- orthorhombic RhBiTe (space group Pca2_1), temperature: 300: r2SCAN+rVV10 Γ_4ph/Γ_total of heat-carrying phonons at room temperature (r2SCAN, BTE) 3.1 %, phonon mean-free-path at a normalised accumulated thermal conductivity of 0.5 at room temperature (Peierls–Boltzmann equation, r²SCAN) 124.1 nm